## LaSc2NiRh2Sn3 (Amm2)
r²SCAN results
mean interband ε2 from 800 to 2500 nm: 26

## Sc3Au5 (No. 189)
r²SCAN results
mean interband ε2 from 800 to 2500 nm: 40

## Ti3Pd5 (Ibam)
r²SCAN results
mean interband ε2 from 800 to 2500 nm: 33

## Hf2Ta2C3 (No. 12)
r²SCAN results
mean interband ε2 from 800 to 2500 nm: 35

## La2CoGaSb (P4/mmm)
r²SCAN+rVV10 results
mean interband ε2 from 800 to 2500 nm: 18

## La2InGe2 (No. 127)
r²SCAN results
mean interband ε2 from 800 to 2500 nm: 27

## HfTaFe (No. 107)
r²SCAN results
mean interband ε2 from 800 to 2500 nm: 31

## Pd8In2Sb (C2/m)
r²SCAN results
mean interband ε2 from 800 to 2500 nm: 26